Calculated properties

Q: What does DFT (r2SCAN) give for cubic LuYPd2 (Fm-3m)?
A: The magnetization M is 0.0 μ_B/atom.

Task: estimate the PET-MAD-S 1.6 (machine-learned potential) result for cubic TiTaCu2 (Fm-3m).
Answer: lowest ω_opt(Γ) (< 0 if imaginary) 81.90 cm^-1

Task: estimate the DFT (r2SCAN) result for tetragonal TiWN (I41md).
Answer: stiffness matrix element C33 397.2 GPa, stiffness matrix element C44 122.5 GPa, unscreened plasma energy averaged over polarisation directions 3.594 eV, free-carrier plasma energy in the ab plane 3.791 eV, unscreened plasma frequency along c 3.163 eV and orientation-averaged ρλ product 14.29 10⁻¹⁶ Ω m²

Q: What does PBEsol+DMFT at 600 K, paramagnetic give for rhombohedral MnTcBr6 (R-3) (double counting: following, kelvin: 600)?
A: The DMFT band gap in the paramagnetic phase is 1.5 eV, the largest long-lived local moment along one axis in paramagnetic DMFT is 4.8 Bohr magnetons and the largest equal-time local moment ⟨m_z²⟩^(1/2) from dynamical mean-field theory (DMFT) is 4.83 Bohr magnetons.

Q: What does DFT (r2SCAN) give for ZrNbBe2B2 (P63/mmc)?
A: The compression modulus is 203 GPa.

Task: estimate the r2SCAN, from the optical spectrum result for orthorhombic Sr2Pt (Pnma).
Answer: intraband plasma energy ħω_p 2.05 eV

Task: estimate the PBEsol+DMFT at 600 K result for monoclinic MnB2O4 (C2/c) (double counting: following, kelvin: 600).
Answer: magnetic-ion contribution to the states at the poorer edge of the DMFT gap (0 if there is no gap or a wide band sets it) 61 % and site-averaged persistent magnetic moment μ_Mn in DMFT 4.9 Bohr magnetons

Q: What does rev-vdW-DF2 give for tetragonal LaRuSi3 (I4mm)?
A: The crystal density is 5.94 g/cm³, the signed distance to the hull of all other phases (positive above) is -20 meV per atom and the D(EF) is 0.39 per eV per atom.

Task: estimate the WC result for rock-salt ZrN (Fm-3m) (-2.25% biaxial strain in the (001) plane, other dimensions held).
Answer: lowest ω_opt(Γ) (< 0 if imaginary) 498.1 cm^-1

Q: What does DFT (r2SCAN) give for rhombohedral KInI2 (R-3m)?
A: The magnetization M is 0.0 μ_B/atom.

Q: What does r2SCAN, of the electrons alone, at long wavelengths give for cubic Rb2KScCl6 (Fm-3m)?
A: The birefringence magnitude is 0.000 and the refraction index is 1.600.

As measured, Fe0.75Rh0.25 (alloy) has a saturation moment per atom of 2.39 μB (0 K).
Task: estimate the DFT (r2SCAN) result for cubic Fe3Rh (Fm-3m).
Answer: maximum on-site magnetic moment 3.12 Bohr magnetons, volume magnetization μ0M 2.22 T, absolute DOS spin polarization at EF 36 % and FM stabilisation energy against the most favourable competing order 173 meV per magnetic atom